Simulation summary

r2SCAN run on Ba6PtCuAu2 (R3) finished: energy above the ground-state hull = 61 meV/atom, cohesive energy = 3.36 eV per atom, N(EF) = 0.63 per eV per atom, bare linear specific-heat coefficient γb = 14.9 mJ/(mol K²), density = 5.76 g/cm^3, formation energy with SOC = -0.480 eV per atom
r2SCAN run on TiTa4W5 (P4/mmm) finished: energy above the ground-state hull = 55 meV/atom, cohesive energy = 7.68 eV per atom, N(EF) = 0.94 per eV per atom, bare linear specific-heat coefficient γb = 22.2 mJ/(mol K²), density = 16.88 g/cm^3, formation energy with SOC = -0.042 eV per atom
r2SCAN run on hexagonal sodium beryllium arsenide (NaBeAs) (P6_3/mmc) finished: Cv(50 K) = 16.2 J/(mol K), Cv(100 K) = 36.9 J/(mol K), Cv(200 K) = 55.2 J/(mol K), Cv(298 K) = 63.6 J/(mol K), Cv(600 K) = 71.4 J/(mol K), Cv(1000 K) = 73.5 J/(mol K)
r²SCAN+rVV10 run on monoclinic potassium cerium mercury sulfide (K3Ce2HgS6) (C2/m) finished: energy above the ground-state hull = 40 meV/atom, cohesive energy = 4.20 eV per atom, N(EF) = 0.89 per eV per atom, bare linear specific-heat coefficient γb = 25.3 mJ/(mol K²), density = 4.10 g/cm^3, formation energy with SOC = -1.643 eV per atom
r2SCAN run on hexagonal titanium copper germanide (TiCuGe) (P-62m) finished: energy above the ground-state hull = 25 meV/atom, cohesive energy = 4.61 eV per atom, N(EF) = 0.06 per eV per atom, bare linear specific-heat coefficient γb = 0.42 mJ/(mol K²), density = 7.03 g/cm^3
r2SCAN run on monoclinic thorium nickel telluride (Th2Ni2Te) (C2/m) finished: energy above the ground-state hull = 0.0 meV/atom, cohesive energy = 5.50 eV per atom, N(EF) = 0.33 per eV per atom, bare linear specific-heat coefficient γb = 3.85 mJ/(mol K²), density = 9.63 g/cm^3, formation energy with SOC = -0.809 eV per atom
r²SCAN, harmonic run on orthorhombic iridium osmium telluride (IrOs2Te6) (Pbca) finished: S_vib(298 K, r2SCAN) = 318.6 J/(mol K), r2SCAN maximum zone-center phonon frequency without the nonanalytic correction = 206 cm-1, largest imaginary phonon frequency (r2SCAN, given as negative, 0 if none) = 0 cm-1, min. optical phonon freq. at Γ (DFT-r2SCAN, neg. if imag.) = 42 cm-1, r²SCAN mean phonon frequency = 147 cm-1, DFT-r2SCAN zero point energy = 27.4 meV/atom
r²SCAN+rVV10 run on CeAs (Fm-3m) finished: energy above the ground-state hull = 0.0 meV/atom, cohesive energy = 5.42 eV per atom, N(EF) = 0.92 per eV per atom, bare linear specific-heat coefficient γb = 4.32 mJ/(mol K²), density = 6.44 g/cm^3; vs experiment: cohesive energy 247 kcal/mol (six-coordinate structure)